Computed values

AgAlP₂S₆ (space group P-31c) was studied in r2SCAN with the gap of HSE06, with independent particles, where its highest principal long-wave refractive index equals 2.67 and its energy of the single oscillator that stands for its dispersion equals 6.0 eV.

the hexagonal Mg(0001)/tetragonal CdSiAs₂(110) interface was studied in r2SCAN+rVV10, where its shortest distance across equals 2.64 Å and its interface dipole equals -0.52 eV.

Within r2SCAN+rVV10, NaBaCdAs₂ (space group C2/m) is found to have an energy of formation of -0.79 eV/atom.

CeCuSi (space group P6₃/mmc) was studied in r2SCAN meta-GGA, where its wavelength (dip in reflectance) equals 420 nm and its reflectance (dip in reflectance) equals 33 %.